First-principles data

| crystal | symmetry | system | theory | remark | result | expt. |
|---|---|---|---|---|---|---|
| Ba6S5Se | C2/m, no. 12 | - | r2SCAN+rVV10 | - | shear modulus μ 26.0 GPa; Young's modulus E 65.5 GPa; Poisson's coefficient ν 0.26; crystal density 4.43 g cm⁻³; inverse volume compressibility 45.5 GPa; elastic anisotropy index Aᵁ 0.99 | - |
| F8Hg2Si | C2/m, no. 12 | - | r2SCAN meta-GGA | - | m_e*[010] 0.64 m₀; effective mass of electrons in the plane perpendicular to that direction 0.48 m₀ | - |
| AsBr5K2 | I4mm, no. 107 | - | r2SCAN+rVV10 | - | energy above the convex hull 35 meV per atom; cohesive energy per atom 2.75 eV/atom; crystal density 3.43 g cm⁻³ | - |
| HgPuRbTe3 | P21/m, no. 11 | - | r2SCAN+rVV10 | - | opposite-spin valence band edge below the VBM 0.67 eV; conduction band edge splitting ΔE_c between spin channels 0.12 eV | - |
| MoO5Sr2 | P1, no. 1 | - | r2SCAN+U | - | shear modulus μ 31 GPa; Young's modulus E 78 GPa | - |
| BaF6SrZn | Imm2, no. 44 | - | PET-MAD-S 1.6 (machine-learned potential) | - | min. optical phonon freq. at Γ (imag. as negative) -146.1 1/cm | - |
| Ni3Al | I4/mmm | - | EAM (force field) | - | G_H 43.03 GPa; Young's modulus (Voigt–Reuss–Hill average) 114.5 GPa; stiffness matrix element C11 141.5 GPa; stiffness matrix element C12 95.36 GPa; stiffness matrix element C13 97.91 GPa; stiffness matrix element C33 151.1 GPa | Ni3Al (L1_2, Pm-3m): shear modulus = 77.3 GPa; Ni3Al (γ', Pm-3m): Young's modulus = 201 GPa (polycrystalline average) |
| stannite Ag2CdS4Sn | - | fluorine-for-sulfur substitution, at the chemical potential limit most favorable to the defect | r2SCAN+rVV10 with HSE06 band edges | - | defect formation energy at mid-gap 1.01 eV | - |
| Co3ReRu4 | Cmm2, no. 35 | 1.5 GPa | CHGNet 0.3.0 (machine-learned potential) | - | average volume per atom 12.9 Å³/atom | - |
| Ca3CoO | Pm-3m, no. 221 | - | r2SCAN+rVV10 | - | formation energy -1.06 eV/atom | - |
| Al5Ga4Zn2 | P-1, no. 2 | - | r2SCAN meta-GGA | - | number of electrons in occupied 3d states per Zn atom 9.9; barycentre of the filled part of the Zn 3d band referenced to the Fermi energy -7.90 eV; number of electrons in occupied 4s states per Ga atom 1.2; barycentre of the filled part of the Ga 4s band referenced to the Fermi energy -5.73 eV; number of electrons in occupied 4p states per Ga atom 2.1; barycentre of the filled part of the Ga 4p band referenced to the Fermi energy -4.28 eV | - |
| InSb2Se | R3m, no. 160 | - | r2SCAN+rVV10 | - | optical absorption per unit volume of a small spherical particle in water between 400 and 700 nm 11 μm²/μm³; optical absorption per unit volume of a small spherical particle in water between 700 and 1350 nm 4.3 μm²/μm³ | - |
| AsCu7 | Pmmn, no. 59 | - | r2SCAN+rVV10 | - | formation energy 0.04 eV/atom | - |
| SrMn2(P2O7)2 | P-1 | - | r2SCAN+U | - | magnetic moment 0.00 Bohr magnetons per atom | - |
| BiLaS | P4/nmm, no. 129 | - | r2SCAN+rVV10 | - | interband ε_2 averaged over 800–2500 nm 7.8 | - |
| Cu4Si4Ta5 | I4/m, no. 87 | - | r2SCAN meta-GGA | - | single-crystal elastic constant C16 4.5 GPa | - |
| Mg(0001) on a B13C2(0001) substrate | - | - | r2SCAN+rVV10 | - | ideal work of separation (W_sep) 2.69 J/m2; shortest interatomic distance across the interface 2.23 Å; contact potential difference Φ(Mg) − Φ(B13C2) -1.30 eV | - |
| AsHSr | R3m, no. 160 | - | r2SCAN meta-GGA | - | pressure derivative of the band gap -63.5 meV/GPa; calculated ∂E_g/∂(ln V) 2.31 eV; calculated direct-gap volume deformation potential a_V 1.41 eV; inverse volume compressibility 36.5 GPa | - |
| V2O3(SeO3)2 | P21/c | O vacancy, site 4e at 0.06 0.54 0.84, in the growth that favours it most | r2SCAN+rVV10 with HSE06 band edges | further charges may be stable | defect formation energy at mid-gap 0.76 eV | - |
| As2Na8S | C2/m, no. 12 | - | r2SCAN meta-GGA | - | V_zz(As) -3.90 ×10²¹ V/m²; electric field gradient asymmetry η at the arsenic nucleus 0.69; absolute value of eQV_zz/h at the arsenic nucleus 29.3 MHz; highest ν_NQR(As) 15.8 MHz; V_zz(S) 1.05 ×10²¹ V/m²; electric field gradient asymmetry η at the sulfur nucleus 0.93 | - |
| CoMnO6W | P-31c, no. 163 | 300 K | r2SCAN+U | - | κ_L along a 8.2 W/(m·K); b-axis lattice thermal conductivity 8.2 W/(m·K); lattice thermal conductivity along [001] 5.7 W/(m·K) | - |
| Br2NiO2Sr2 | I4/mmm, no. 139 | ferromagnetic | OFR2 | - | magnetic moment 0.15 Bohr magnetons per atom | - |
| B8MnRe | P2/m, no. 10 | - | r2SCAN meta-GGA | - | bulk modulus B 288 GPa | - |
| Ga4HfZn2Zr | I4/mmm, no. 139 | - | rMS-RPBEl | - | density of states within about 0.2 eV of the Fermi energy 0.264 states/eV per atom | - |
| Ca4In3Sn | P4/mmm, no. 123 | - | r2SCAN meta-GGA | - | V_zz(Sn) -3.06 ×10²¹ V/m²; electric field gradient asymmetry η at the tin nucleus 0.00 | - |
| InPd7 | Fm-3m, no. 225 | - | r2SCAN meta-GGA | - | calculated band-gap energy 0.00 eV | - |
| NaMg4(AsO4)3 | I-42d | - | r2SCAN meta-GGA | - | single-crystal elastic constant C11 221 GPa; single-crystal elastic constant C12 85.2 GPa; single-crystal elastic constant C13 84.7 GPa; single-crystal elastic constant C33 158 GPa; single-crystal elastic constant C44 73.6 GPa; single-crystal elastic constant C66 69.9 GPa | - |
| NbW2ReSe8 | Imm2 | - | HSE06+D3(BJ) | - | calculated maximum gap around the Fermi energy 1.161 eV; calculated HOMO-LUMO energy gap ΔE_HL 1.161 eV | - |
| hexagonal GeMn3 | P63/mmc, no. 194 | single barium impurity atom | r2SCAN meta-GGA | it replaces Mn | solution energy referenced to the solute chemical potential at saturation 5.76 eV; change in volume on solute incorporation 44.7 Å³ per solute atom | - |
| Al4PdPt3Sr2 | P-4m2, no. 115 | - | r2SCAN meta-GGA | - | electrical resistivity at 300 K 24.0 μΩ-cm | - |
| CeYbSe3 | Cmcm | - | r2SCAN+rVV10 | - | partial DOS of Ce 5d states at E_F per eV and Ce atom 0.060; partial DOS of Ce 4f states at E_F per eV and Ce atom 4.30; partial DOS of Yb 5d states at E_F per eV and Yb atom 0.056; partial DOS of Yb 4f states at E_F per eV and Yb atom 3.26; partial DOS of Se 4p states at E_F per eV and Se atom 0.15 | - |
| Ag3Al8Ca3 | Immm, no. 71 | - | r2SCAN meta-GGA | - | calculated band-gap energy 0.00 eV | - |